DFT results

When ZrTiSbP (space group P6_3mc) is calculated with PBEsol with spin–orbit coupling, the λe-ph is 0.13, the Σλ_ν/λ for the three lowest phonon branches (ν = 1–3) is 16 %, the critical temperature for superconductivity is 0.00 K, the superconducting critical temperature Tc (anisotropic calculation) is 0.00 K, the phonon-enhanced Sommerfeld coefficient is 3.0 mJ/(K² mol of formula units) and the N_↑(EF) + N_↓(EF) is 0.28 per eV per atom.
When ScHfN2 (space group P4/mmm) is calculated with PBEsol with spin–orbit coupling, the λe-ph is 0.39, the Σλ_ν/λ for the three lowest phonon branches (ν = 1–3) is 31 %, the critical temperature for superconductivity is 0.49 K, the superconducting critical temperature Tc (anisotropic calculation) is 0.79 K, the critical temperature Tc estimated with McMillan's equation is 0.60 K and the Tc (Allen-Dynes) is 0.61 K.
We ran r²SCAN on YPd3S4 (space group Pm-3n) and found that its λe-ph is 0.61, its Σλ_ν/λ for the three lowest phonon branches (ν = 1–3) is 13 %, its critical temperature for superconductivity is 2.3 K, its superconducting critical temperature Tc (anisotropic calculation) is 2.3 K, its critical temperature Tc estimated with McMillan's equation is 2.6 K and its Tc (Allen-Dynes) is 2.7 K.
We ran GGA-PBEsol on Ni4Ge3Si (space group P2_1/m) and found that its λe-ph is 0.21, its Σλ_ν/λ for the three lowest phonon branches (ν = 1–3) is 14 %, its critical temperature for superconductivity is 0.00 K, its superconducting critical temperature Tc (anisotropic calculation) is 0.00 K, its phonon-enhanced Sommerfeld coefficient is 6.3 mJ/(K² mol of formula units) and its N_↑(EF) + N_↓(EF) is 0.27 per eV per atom.
We ran PBEsol with spin–orbit coupling on D03 Ta3W and found that its λe-ph is 0.59, its Σλ_ν/λ for the three lowest phonon branches (ν = 1–3) is 34 %, its critical temperature for superconductivity is 2.3 K, its superconducting critical temperature Tc (anisotropic calculation) is 2.3 K, its critical temperature Tc estimated with McMillan's equation is 2.5 K and its Tc (Allen-Dynes) is 2.5 K.
We ran r²SCAN on YHf2N3 (space group P-3m1) and found that its λe-ph is 0.59, its Σλ_ν/λ for the three lowest phonon branches (ν = 1–3) is 19 %, its critical temperature for superconductivity is 4.4 K, its superconducting critical temperature Tc (anisotropic calculation) is 4.6 K, its critical temperature Tc estimated with McMillan's equation is 5.2 K and its Tc (Allen-Dynes) is 5.4 K.
When In3S4 (space group Fd-3m) is calculated with r²SCAN, the λe-ph is 1.47, the Σλ_ν/λ for the three lowest phonon branches (ν = 1–3) is 27 %, the critical temperature for superconductivity is 12 K, the superconducting critical temperature Tc (anisotropic calculation) is 13 K, the critical temperature Tc estimated with McMillan's equation is 12 K and the Tc (Allen-Dynes) is 13 K.
We ran r²SCAN on Zr8C5N3 (space group R-3m) and found that its λe-ph is 0.42, its Σλ_ν/λ for the three lowest phonon branches (ν = 1–3) is 7 %, its critical temperature for superconductivity is 0.97 K, its superconducting critical temperature Tc (anisotropic calculation) is 0.95 K, its critical temperature Tc estimated with McMillan's equation is 1.2 K and its Tc (Allen-Dynes) is 1.2 K.
We ran r²SCAN on BaPd2Si2 (space group Cmcm) and found that its λe-ph is 0.28, its Σλ_ν/λ for the three lowest phonon branches (ν = 1–3) is 18 %, its critical temperature for superconductivity is 0.00 K, its superconducting critical temperature Tc (anisotropic calculation) is 0.00 K, its phonon-enhanced Sommerfeld coefficient is 3.9 mJ/(K² mol of formula units) and its N_↑(EF) + N_↓(EF) is 0.26 per eV per atom.
When Nb3Sb (space group Pm-3n) is calculated with r²SCAN, the λe-ph is 0.35, the Σλ_ν/λ for the three lowest phonon branches (ν = 1–3) is 12 %, the critical temperature for superconductivity is 0.12 K, the superconducting critical temperature Tc (anisotropic calculation) is 0.00 K, the critical temperature Tc estimated with McMillan's equation is 0.14 K and the Tc (Allen-Dynes) is 0.14 K. As measured, Nb3Sb (Pm-3n) has an electron–phonon coupling constant of 0.3 (A15) and a superconducting temperature of 0.2 K (A15, approximate value).
We ran PBEsol with spin–orbit coupling on BaPdPtSb2 (space group I4/mmm) and found that its λe-ph is 0.50, its Σλ_ν/λ for the three lowest phonon branches (ν = 1–3) is 30 %, its critical temperature for superconductivity is 0.65 K, its superconducting critical temperature Tc (anisotropic calculation) is 0.75 K, its critical temperature Tc estimated with McMillan's equation is 0.76 K and its Tc (Allen-Dynes) is 0.78 K.
When TbNiAl2 (space group Cmcm) is calculated with r²SCAN, the λe-ph is 0.27, the Σλ_ν/λ for the three lowest phonon branches (ν = 1–3) is 25 %, the SC transition temperature with 4f magnetism ignored is 0.00 K, the anisotropic superconducting Tc neglecting 4f magnetic moments is 0.00 K, the phonon-enhanced Sommerfeld coefficient is 4.7 mJ/(K² mol of formula units) and the N_↑(EF) + N_↓(EF) is 0.40 per eV per atom.
We ran r²SCAN on Nb6RuIn (space group Pm-3) and found that its λe-ph is 0.63, its Σλ_ν/λ for the three lowest phonon branches (ν = 1–3) is 14 %, its critical temperature for superconductivity is 3.8 K, its superconducting critical temperature Tc (anisotropic calculation) is 4.4 K, its critical temperature Tc estimated with McMillan's equation is 4.1 K and its Tc (Allen-Dynes) is 4.2 K.
We ran GGA-PBEsol on Fe3Ni20B6 (space group Fm-3m) and found that its EPC constant λ for minority-spin electrons is 0.19 and its electron–phonon transport coupling constant λtr for minority-spin carriers is 0.20.
When LuV6Sn6 (space group P6/mmm) is calculated with PBEsol with spin–orbit coupling, the λe-ph is 0.25, the Σλ_ν/λ for the three lowest phonon branches (ν = 1–3) is 48 %, the critical temperature for superconductivity is 0.00 K, the superconducting critical temperature Tc (anisotropic calculation) is 0.26 K, the phonon-enhanced Sommerfeld coefficient is 9.9 mJ/(K² mol of formula units) and the N_↑(EF) + N_↓(EF) is 0.26 per eV per atom.
When TaW3 (space group Fm-3m) is calculated with PBEsol with spin–orbit coupling, the λe-ph is 0.20, the Σλ_ν/λ for the three lowest phonon branches (ν = 1–3) is 28 %, the critical temperature for superconductivity is 0.00 K, the superconducting critical temperature Tc (anisotropic calculation) is 0.00 K, the phonon-enhanced Sommerfeld coefficient is 4.6 mJ/(K² mol of formula units) and the N_↑(EF) + N_↓(EF) is 0.41 per eV per atom.